DFT results

orthorhombic Y₂ZnAl (Imm2, orthorhombic); SCAN (remark: doubtful: it includes the strain energy of another functional's geometry); E_f: -0.39 eV/atom
tetragonal K₂PaBr₂Cl₄ (I4/mmm, tetragonal); HSE06; theoretical bandgap: 3.33 eV
alpha-Ga₂O₃ (R-3c, rhombohedral); r2SCAN; density: 6.42 g/cm³; energy of cohesion: 4.87 eV/atom; vs lab value: density = 6.44 g/cm³ (corundum, calculated from unit cell); Ga2O3 (C2/m): cohesive energy = 4.94 eV per atom (heats of formation)
orthorhombic Fr₂RbCoF₆ (Immm, orthorhombic); HSE06; theoretical bandgap: 4.06 eV
tetragonal KRu₄O₈ (I4/m, tetragonal), double counting: following, bands: r2scan, kelvin: 600; r²SCAN+DMFT at 600 K, paramagnetic; DMFT bandgap E_g in the PM phase: 0.0 eV; max. long-lived local moment m_z (DMFT, PM phase): 0.39 μB; largest DMFT instantaneous local moment m_inst along the spin quantisation axis: 1.55 μB
tetragonal Cu₆TiMoSe₈ (P-42m, tetragonal); r2SCAN; incompressibility: 39 GPa
tetragonal Ni₆SbSe₂ (I4mm, tetragonal); r2SCAN; magnetic moment: 0.10 μ_B/atom
body-centered tetragonal In(001)/tetragonal ZrO₂(001) interface; r²SCAN+rVV10 (remark: this method failed a lab check: work of separation); separation work: 0.39 J m-2